{"formula": "Ag3VS4", "sg": "P-43m", "xc": "DFT-PBEsol", "minimum of the donor d character at the valence band edge and the acceptor d character at the conduction band edge [%]": 28}
{"formula": "iron orthoniobate", "sg": "C2/m", "xc": "r2SCAN+U", "minimum of the donor d character at the valence band edge and the acceptor d character at the conduction band edge [%]": 10}
{"formula": "CsMnVO4", "sg": "F-43m", "xc": "r2SCAN+U", "minimum of the donor d character at the valence band edge and the acceptor d character at the conduction band edge [%]": 52}